Computed values

Formula & Space group & Functional & Result & measured \\
\hline
α-MnAs & P6$_3$/mmc & r2SCAN & magnetic polarization J 1.23 T; degree of spin polarisation at the Fermi energy 8 % & saturation magnetisation = 1.09 T (0 K) \\
TaCo$_4$Al$_3$ & I4/mmm & r2SCAN & magnetic polarization J 0.27 T; degree of spin polarisation at the Fermi energy 45 % & - \\
GdPd & Cmcm & r2SCAN & magnetic polarization J 1.89 T; degree of spin polarisation at the Fermi energy 2 % & saturation magnetisation = 2.02 T (CrB type, polycrystal, 3.95 K, vibrating sample magnetometer) \\
Ce$_6$AmO$_{12}$ & R$\bar{3}$ & r2SCAN+U & magnetic polarization J 0.36 T; degree of spin polarisation at the Fermi energy 100 % & - \\
Ca2U2O7 & P-1 & r2SCAN+U & magnetic polarization J 0.14 T & - \\
ZrFe$_4$Pd & F$\bar{4}$3m & r2SCAN & magnetic polarization J 1.35 T; degree of spin polarisation at the Fermi energy -73 % & - \\
BaCuCrF7 & Cc & r2SCAN+U & magnetic polarization J 0.18 T & - \\
Y$_4$ZrAl$_5$ & P4/mmm & r2SCAN & magnetic polarization J 0.034 T; degree of spin polarisation at the Fermi energy -28 % & - \\
Sc$_3$CoNi$_2$ & Cmmm & r2SCAN & magnetic polarization J 0.13 T; degree of spin polarisation at the Fermi energy 25 % & - \\
CsZnFe2Cl8 & C2/m & r2SCAN+U+rVV10 & magnetic polarization J 0.32 T; degree of spin polarisation at the Fermi energy -100 % & - \\
La4Ni3O10 & Cmce & r2SCAN & magnetic polarization J 0.23 T; degree of spin polarisation at the Fermi energy 100 % & - \\
K$_2$U$_2$ZrSe$_6$ & C2/m & r2SCAN+rVV10 & magnetic polarization J 0.21 T; degree of spin polarisation at the Fermi energy 100 % & - \\
LuCu6O8Br & Fm-3m & r2SCAN & magnetic polarization J 0.12 T; degree of spin polarisation at the Fermi energy 95 % & - \\
Tutton salt Cs$_2$Mn(SO$_4$)$_2$·6H$_2$O & - & r2SCAN+U & magnetic polarization J 0.16 T & - \\
MgTi$_2$Se$_4$ & C2/m & r2SCAN & magnetic polarization J 0.16 T; degree of spin polarisation at the Fermi energy 100 % & - \\
TlPuSn$_2$Cl$_8$ & P$\bar{1}$ & r2SCAN+U & magnetic polarization J 0.15 T & - \\
YScSb & I4/mmm & r2SCAN+rVV10 & magnetic polarization J 0.21 T; degree of spin polarisation at the Fermi energy -3 % & - \\
V6CoAs & Pm-3 & r2SCAN & magnetic polarization J 0.26 T; degree of spin polarisation at the Fermi energy 38 % & - \\
Ba$_2$CuPtO$_6$ & P$\bar{3}$m1 & r2SCAN+U & magnetic polarization J 0.12 T; degree of spin polarisation at the Fermi energy 40 % & - \\
Ag$_2$AlSnSe$_4$ & I$\bar{4}$ & r2SCAN+rVV10 & magnetic polarization J 0.042 T; degree of spin polarisation at the Fermi energy 26 % & - \\
RbUSe$_2$ & P6$_3$/mmc & r2SCAN+rVV10 & magnetic polarization J 0.28 T; degree of spin polarisation at the Fermi energy 100 % & - \\
PuPS$_4$ & P$\bar{1}$ & r2SCAN+rVV10 & magnetic polarization J 0.40 T & - \\
La$_5$Au$_2$O$_2$ & Fmmm & r2SCAN+rVV10 & magnetic polarization J 0.032 T; degree of spin polarisation at the Fermi energy -11 % & - \\
PbU$_2$S$_5$ & P2$_1$/c & r2SCAN & magnetic polarization J 0.25 T & - \\